Q: What does HSE03 give for TiAg3 (P63/mmc)?
A: The net magnetization is 0.5 Bohr magnetons per atom.